According to r²SCAN, SeI2Br (Imm2, No. 44) has a magnetic moment of 0.00 μB/formula unit.
According to r2SCAN+rVV10, Sc4Sb3Te (Cmmm, No. 65) has a magnetic moment of 0.00 μB/formula unit.
At the r2SCAN+rVV10 level, Rb2TcCl6 (rubidium hexachlorotechnetate) (Fm-3m, No. 225) shows a magnetic moment of 0.00 μB/formula unit.
According to r²SCAN, Ti2MoCo (P4/mmm, No. 123) (remark: doubtful) has a magnetic moment of 0.00 μB/formula unit.